First-principles data

ZrNb2Mo (Immm) was studied in DFT-r2SCAN, where its zirconium 4d density of states at the Fermi energy per eV per zirconium atom equals 0.75, its niobium 4d density of states at the Fermi energy per eV per niobium atom equals 1.05 and its molybdenum 4d density of states at the Fermi energy per eV per molybdenum atom equals 0.82.
CuCo4InSe8 (F-43m) was studied in DFT-r2SCAN, where its first-order pressure coefficient of the electronic gap equals -3.3 meV/GPa, its calculated band gap volume deformation potential equals 0.31 eV, its calculated dE_g^dir/d ln V equals -0.75 eV and its B equals 92.8 GPa.
hexagonal NbN(10-10) grown on YAlO3(100) was studied in r²SCAN+rVV10, where its shortest nearest-neighbor distance across the interface equals 2.08 Å and its interfacial dipole energy equals 0.89 eV.
AgFeF5 (C2/c) was studied in r²SCAN+U, where its bulk modulus B0 equals 30 GPa.
TiAgZn (P4/nmm) was studied in DFT-r2SCAN, where its magnetic moment equals 0.00 Bohr magnetons per atom.
Li4Sr4As3P (Pm) (at 2 GPa) was studied in DFT-HSE06, where its calculated bandgap equals 1.68 eV.
Within HSE06+SOC, conduction electrons in LaTeF (P63/mmc) is found to have a thermopower at 600 K for a doping level of 1e+18 cm⁻³ of -426 μV/K, a thermopower at 600 K for a doping level of 1e+19 cm⁻³ of -234 μV/K and a thermopower at 600 K for a doping level of 1e+20 cm⁻³ of -85 μV/K.
V_{Pr} in NaPr(SeO4)2 (P-1) (in equilibrium with the phases into which the crystal would decompose) was studied in r²SCAN with HSE06 band edges, where its defect formation energy of the +3 charge state for EF at the valence band edge equals 3.72 eV, its defect formation energy of the 0 charge state for EF at the valence band edge equals 5.38 eV, its defect formation energy of the -1 charge state for EF at the valence band edge equals 7.00 eV, its defect formation energy of the -2 charge state for EF at the valence band edge equals 8.54 eV and its defect formation energy of the -3 charge state for EF at the valence band edge equals 11.44 eV.
Ruddlesden–Popper K3Cd2F7 (I4/mmm) was studied in DFT-r2SCAN, where its energy above the hull (EAH) equals 21 meV per atom, its crystal binding energy relative to isolated atoms equals 3.63 eV/atom and its theoretical density equals 3.75 g/cm³.
Within r²SCAN with HSE06 band edges, Ge_{Bi} in bismuth germanate (I-43d) is found to have an E(1+/0) - E_VBM of 2.07 eV, an E_CBM - E(1+/0) of 2.89 eV, an E(0/1−) - E_VBM of 2.16 eV and an E_CBM - E(0/1−) of 2.79 eV.
a RuPtAl4(11-20) slab (R-3m) (6.2 Å film) was studied in DFT-r2SCAN, where its average nearest-neighbour interatomic distance equals 2.471 Å, its distance between the top and bottom atomic planes of the slab equals 4.296 Å and its shortest nearest-neighbor distance equals 2.446 Å.
Within DFT-r2SCAN, Zn5Ga (Amm2) is found to have an imaginary dielectric function ε2 (interband only) at 3 eV of 12 and an imaginary dielectric function ε2 (interband only) at 5 eV of 1.6.